First-principles data

With DFT (PBEsol), we obtain for Zn3CdMgS5 [R3m, #160] (ε_[1-100] = -1%, uniaxial) a c-axis lattice parameter of 48.14 Å, a mass per unit volume of 3.930 g/cm^3, a mean NN distance of 2.347 Å, a minimum distance from S to its nearest neighbors of 2.308 Å, a largest S–ligand distance in the first coordination shell of 2.506 Å and an avg. transverse strain ε_T of 0.318 %.

Calculations on the hexagonal barium aluminum oxide(0001) surface [P6_3, #173] (top layer 4 Al, then 3 O, from the bulk band edges) with r2SCAN meta-GGA yield a surface EA of 1.87 eV.